DFT results

Compound  Symmetry  System  Method  Remark  Result
Ti$_3$V$_2$P$_3$  P6$_3$/mcm  -  r2SCAN meta-GGA  -  unscreened plasma energy of the conduction electrons 2.67 eV; smallest eigenvalue of the unscreened plasma frequency tensor 2.24 eV; lowest plasmon energy ħω_pl 20.44 eV; plasmonic quality factor −ε$_1$/ε$_2$ at 633 nm 0.14; total solar absorptance of an opaque surface 40 %; visible transmittance T$_{vis}$ at a film thickness of 10 nm 22 %
polar orthorhombic HfO$_2$  -  He$_{\mathrm{i}}$ diffusion, charge state 0  r2SCAN meta-GGA  this method missed its lab check  migration energy barrier in the [0 0 1] direction 1.42 eV
ordered HfS$_{1.2}$Se$_{0.8}$  C2/m  isolated sheet, 2 layers thick  r2SCAN+D3(BJ)  -  energy of cleavage 0.4 J/m2
CaEuO(BO$_3$)  Pnma  -  r2SCAN meta-GGA  -  magnetization 0.75 T
Y$_6$Si$_2$SbTe$_3$  C2/m  -  r2SCAN+rVV10  -  elastic tensor component C$_{44}$ 67.5 GPa; elastic tensor component C$_{55}$ 37.8 GPa; elastic tensor component C$_{66}$ 33.1 GPa; elastic tensor component C$_{15}$ 14.8 GPa; elastic tensor component C$_{25}$ -7.7 GPa; elastic tensor component C$_{35}$ -5.7 GPa
NiCoMnS$_3$  P2$_1$/m  -  r2SCAN+rVV10  -  electron occupation of the 3p subshell per sulfur atom 4.6; band center ε_3p − E$_F$ of occupied S states -4.20 eV
SrHfGe$_2$O$_7$  C2  -  r2SCAN meta-GGA  -  cell volume per atom 14 Å³/atom
Mn$_2$FeCoAs$_8$  C2/m  -  r2SCAN meta-GGA  doubtful: it relaxed to a cell whose proportions differ from the given one's by over 8%  calculated band gap 0.0 eV
ScRuZn  Imma  -  r2SCAN meta-GGA  -  worst-axis ρ$_{0λ}$ 12.5 ×10⁻¹⁶ Ω m²; spin polarization of the current -17 %
Mg$_2$Ir$_2$P  P4/mbm  -  r2SCAN+SOC  -  calculated band gap 0.0 eV
Sc$_2$CrFe$_3$  P6$_3$/mmc  -  r2SCAN meta-GGA  -  electric field gradient V$_{zz}$ at Sc -1.33 ×10²¹ V/m²; η$_Q$(Sc) 0.00; absolute value of eQV_zz/h at the scandium nucleus 7.05 MHz; max. NQR freq. (Sc) 1.51 MHz; electric field gradient V$_{zz}$ at Cr -5.08 ×10²¹ V/m²; η$_Q$(Cr) 0.00
Al7P2As4Sb  R3m  -  r2SCAN meta-GGA  -  CBM effective mass 0.33 mₑ
Cu4(PO4)3  P-1  -  r2SCAN meta-GGA  -  magnetic moment 0.0 μB/atom
BaIn$_2$As$_2$  P2$_1$/m  -  r2SCAN+rVV10  -  hull distance 0.0 meV per atom; atomization energy per atom 3.53 eV/atom; density ρ 5.88 g/cc
YFeCd$_5$  P4/mmm  (110) plane strained biaxially by +0.8%  HSE06 hybrid DFT  not the ground state  calculated band gap 0.0 eV
Ta$_6$Ag$_3$Au  Amm2  -  EAM (force field)  doubtful: it relaxed to a cell whose proportions differ from the given one's by over 8%  cell volume per atom 18 Å³/atom